Calculated properties

We ran BEEF-vdW on the Au-Ag-Zn compound Au2AgZn [R-3m, No. 166] (on the lattice of Au2AgAl) and found that its DOS near EF (about ±0.2 eV) is 0.314 states/eV per atom and its average vF is 10.24 10⁵ m/s.

When W3BC3 [Imm2, No. 44] (on the lattice of V3BC3) is calculated with r²SCAN, the DOS near EF (about ±0.2 eV) is 0.405 states/eV per atom.

We ran GGA-PBEsol on a (10-10)-oriented slab of scandium nickel aluminum silicide Sc3NiAl3Si2 (about 11 Å thick (on the ordered crystal's own axes), with Ti for the outermost Sc) and found that its DOS near EF (about ±0.2 eV) is 0.568 states/eV per atom.

When the Zr-Ru-Co-Mg compound ZrRuCoMg [F-43m, No. 216] (on the lattice of ZrRuCoAl) is calculated with vdW-DF2, the DOS near EF (about ±0.2 eV) is 0.697 states/eV per atom, the average vF is 4.050 10⁵ m/s and the largest on-site spin moment is 0.000 Bohr magnetons.

When the lanthanum aluminum silicide LaAlSi [P-6m2, No. 187] is calculated with MS1, the DOS near EF (about ±0.2 eV) is 0.238 states/eV per atom.

We ran HSEsol on the Mg-Ga compound Mg3Ga [Pm-3m, No. 221] and found that its DOS near EF (about ±0.2 eV) is 0.347 states/eV per atom and its average vF is 10.53 10⁵ m/s.

When a (1 1 1) slab of Rh-Sn compound RhSn2 [Fm-3m, No. 225] (10.9 Å film) is calculated with r²SCAN, the DOS near EF (about ±0.2 eV) is 0.566 states/eV per atom.

We ran LDA on PtNO2F6 [Cmmm, No. 65] (at 6 GPa) and found that its DOS near EF (about ±0.2 eV) is 0.787 states/eV per atom and its largest on-site spin moment is 0.000 Bohr magnetons.

When YGa3 [Pm-3m] is calculated with GGA-PBEsol (remark: doubtful), the DOS near EF (about ±0.2 eV) is 0.437 states/eV per atom and the average vF is 6.530 10⁵ m/s.

We ran HSE on ErAuAg [I4mm] and found that its DOS near EF (about ±0.2 eV) is 0.297 states/eV per atom, its electron spin polarization in an energy window around EF is -0.50 % and its largest on-site spin moment is 3.021 Bohr magnetons.

We ran WC on Ti2CuAl2 [I4mm] (-1% biaxial strain in the (001) plane) and found that its DOS near EF (about ±0.2 eV) is 0.686 states/eV per atom.

When the Rh-In compound RhIn2 [Cmc21, No. 36] (-1.5% uniaxial strain along [001]) is calculated with r²SCAN, the DOS near EF (about ±0.2 eV) is 0.417 states/eV per atom, the total energy per atom referenced to zero strain is 0.952 meV per atom and the uniaxial normal stress (compression negative) is -0.894 GPa.

We ran HSE on the Sc-Ga compound ScGa2 [P6/mmm, No. 191] and found that its DOS near EF (about ±0.2 eV) is 0.324 states/eV per atom and its average vF is 7.045 10⁵ m/s.

When the Ti-Ta-Pt-Al compound TiTaPtAl5 [P4/mmm, No. 123] is calculated with r²SCAN, the DOS near EF (about ±0.2 eV) is 0.674 states/eV per atom.

When a (0 0 1) slab of Sc-Ni-Al compound ScNiAl2 [Cmcm, No. 63] (13.3 Å film) is calculated with HSE, the DOS near EF (about ±0.2 eV) is 0.311 states/eV per atom.

When NiCu [Pm-3m] is calculated with OFR2, the DOS near EF (about ±0.2 eV) is 1.635 states/eV per atom, the average vF is 1.855 10⁵ m/s, the electron spin polarization in an energy window around EF is -40.85 % and the largest on-site spin moment is 0.159 Bohr magnetons.

When the manganese iridium cobalt germanide MnIrCoGe [F-43m, No. 216] (at 6 GPa) is calculated with r²SCAN, the DOS near EF (about ±0.2 eV) is 0.242 states/eV per atom, the average vF is 6.386 10⁵ m/s, the electron spin polarization in an energy window around EF is 88.03 % and the largest on-site spin moment is 3.505 Bohr magnetons.

We ran r²SCAN on Al5NAs2Bi2 [R3m, No. 160] and found that its DOS near EF (about ±0.2 eV) is 0.151 states/eV per atom.

When the barium calcium lanthanum nitride Ba3CaLa2N4 [Pm, No. 6] (at 4.5 GPa) is calculated with r²SCAN, the DOS near EF (about ±0.2 eV) is 0.296 states/eV per atom.

When the Au-Cu-In compound Au2CuIn [I4/mmm, No. 139] is calculated with GGA-PBEsol, the DOS near EF (about ±0.2 eV) is 0.278 states/eV per atom, the average vF is 13.22 10⁵ m/s, the isotropic shear modulus μ (Hill approximation) is 19.32 GPa, the aggregate Young's modulus Y (VRH) is 55.38 GPa, the C11 is 154.9 GPa and the C12 is 120.8 GPa.

We ran GGA-PBEsol on Sc2CuGa2 [Amm2] and found that its DOS near EF (about ±0.2 eV) is 0.731 states/eV per atom.

We ran GGA-PBEsol on the iridium germanide IrGe2 [Pnnm, No. 58] and found that its DOS near EF (about ±0.2 eV) is 0.413 states/eV per atom.

We ran GGA-PBEsol on CaLa [P-3m1] and found that its DOS near EF (about ±0.2 eV) is 1.571 states/eV per atom, its average vF is 2.190 10⁵ m/s, its intraband plasma frequency ωp (isotropic average) is 2.799 eV, its ab-plane unscreened plasma frequency is 2.720 eV, its c-axis Drude plasma frequency is 2.949 eV and its (ρλ)_avg over directions is 19.19 10⁻¹⁶ Ω m².

We ran rSCAN on B2 VRu [Pm-3m, No. 221] and found that its DOS near EF (about ±0.2 eV) is 1.552 states/eV per atom and its average vF is 3.137 10⁵ m/s.

We ran WC on the titanium rhodium telluride Ti6RhTe2 [P-62m, No. 189] and found that its DOS near EF (about ±0.2 eV) is 0.881 states/eV per atom.

When the Zr-Nb-Pd compound Zr2NbPd [P4/mmm, No. 123] is calculated with GGA-PBEsol, the DOS near EF (about ±0.2 eV) is 0.790 states/eV per atom, the average vF is 3.673 10⁵ m/s, the isotropic shear modulus μ (Hill approximation) is 44.07 GPa, the aggregate Young's modulus Y (VRH) is 119.8 GPa, the C11 is 183.9 GPa and the C12 is 143.9 GPa.

We ran GGA-PBEsol on the Ta-In compound Ta3In [P4/mmm, No. 123] (+2.4% uniaxial strain along [001]) and found that its DOS near EF (about ±0.2 eV) is 0.537 states/eV per atom, its average vF is 3.819 10⁵ m/s, its intraband plasma frequency ωp (isotropic average) is 3.862 eV, its ab-plane unscreened plasma frequency is 4.371 eV, its c-axis Drude plasma frequency is 2.555 eV and its (ρλ)_avg over directions is 16.73 10⁻¹⁶ Ω m².

We ran mBEEF on the Mo-Cu-Ni compound Mo2Cu3Ni3 [P-6m2, No. 187] (+1.2% shear strain between [0001] and [11-20]) and found that its DOS near EF (about ±0.2 eV) is 1.234 states/eV per atom.

We ran GGA-PBEsol on TiCo4Ge3 [I4/mmm] and found that its DOS near EF (about ±0.2 eV) is 0.908 states/eV per atom, its electron spin polarization in an energy window around EF is -47.66 %, its isotropic shear modulus μ (Hill approximation) is 30.69 GPa, its aggregate Young's modulus Y (VRH) is 87.17 GPa, its C11 is 265.4 GPa and its C12 is 118.0 GPa.

When a (1 0 0) slab of Ba-Pd-Sn compound BaPdSn3 [I4mm, No. 107] (7.3 Å film) is calculated with r²SCAN, the DOS near EF (about ±0.2 eV) is 0.458 states/eV per atom.

We ran mBEEF on In2Al2NAs3 [Pmm2, No. 25] (+1% uniaxial strain along [001]) and found that its DOS near EF (about ±0.2 eV) is 0.021 states/eV per atom.

When TiV2CN2 [I4mm, No. 107] is calculated with HSE03, the DOS near EF (about ±0.2 eV) is 0.415 states/eV per atom.